CaYAu2 (space group P4/mmm) | r2SCAN | Re ε_r at 633 nm wavelength: -6.1 | ε_2 at 633 nm: 5.0
TiFeCoGe (space group F-43m) | r2SCAN | interband imaginary permittivity ε″ at 0.5 eV: 13 | interband imaginary permittivity ε″ at 0.75 eV: 16 | interband imaginary permittivity ε″ at 1 eV: 18 | interband imaginary permittivity ε″ at 1.25 eV: 17 | interband imaginary permittivity ε″ at 1.5 eV: 17 | interband imaginary permittivity ε″ at 2 eV: 17